Simulation summary

At the PET-OMat-S (machine-learned potential) level, Mg2CoZn2Cu (C2/m) shows a lowest zone-center optical phonon frequency (negative if imaginary) of 84.67 cm-1.
At the r2SCAN level, Ca2Rh4InGa3 (C222, orthorhombic) shows a lattice parameter a of 6.120 Å, a lattice constant b of 6.121 Å and a c-axis length of 10.06 Å.
According to r2SCAN, V4GaC2 (Cmcm, orthorhombic) has a density of states at the Fermi energy of 0.55 per eV per atom.
According to the study of adsorption in HSE06+D4 (starting from r2SCAN's structures), the (001) surface of NiPtO3 (P21/c) has a NH3 adsorption energy (HSE06+D4) of -2.59 eV.
According to PBE0, the La–Mg complex (LaAl–MgAl) in α-Al2O3 (remark: the host may rearrange around La_Al–Mg_Al(+1)) has an ε(+2/+1) − E_v of 0.61 eV and an ε(+1/0) − E_v of 1.04 eV.
At the r2SCAN level, TaCo4Au (F-43m, cubic) (remark: doubtful; without LO-TO splitting) shows a highest optical phonon frequency at Γ of 330 cm-1.
At the r2SCAN level, LaAlO3 (Imma) (at 600 K) shows a wavenumber below which vibrational modes carry 50% of the heat current of 237 cm-1 and a wavenumber below which vibrational modes carry 90% of the heat current of 499 cm-1.
According to r2SCAN, Ag3ZnIn (P-1, triclinic) has an E_form of -0.02 eV per atom.